Hf2 S2 Se1 Te3 Zr1 (#8)
functional: HSE06+D3(BJ)
cell volume V: 463.4 Å³
number of atoms in the cell: 18

HfTi2Ru3Fe3Ge3 (Imm2)
functional: r²SCAN+rVV10
cell volume V: 316.7 Å³
number of atoms in the cell: 24

Ni4 O6 Zn1 (#63)
functional: DFT (r2SCAN)
cell volume V: 401.3 Å³
number of formula units Z: 4

Co1 Ga1 Mn1 Pt1 (#216)
functional: DFT-PBEsol
cell volume V: 207.9 Å³
number of atoms in the cell: 16

Ca1 Ga2 Ge1 Mn1 (#129)
functional: DFT (r2SCAN)
cell volume V (10 atoms): 194.7 Å³

Ag1 Pt3 Ru2 (#123)
functional: DFT-PBEsol
cell volume V: 88.08 Å³
number of atoms in the cell: 6

Cr1 O6 U1 (#15)
functional: r²SCAN+U
cell volume V (Z = 4): 562.2 Å³
volume per atom: 17.57 Å³

CH3F (P21/c)
functional: rVV10
cell volume V: 175.6 Å³
number of atoms in the cell: 20

Fe2 Mn1 Ni3 (#123)
functional: DFT-PBEsol
cell volume V: 63.84 Å³
number of formula units Z: 1

Sc2PdAu3 (P4mm)
functional: DFT (r2SCAN)
cell volume V: 107.7 Å³
number of atoms in the cell: 6

Ca1 Hg2 S4 Zr1 (#7)
functional: DFT-PBEsol
cell volume V (Z = 2): 371.2 Å³

La1 Pt1 Sn3 (#11)
functional: DFT (r2SCAN)
cell volume V: 256.0 Å³
number of formula units Z: 2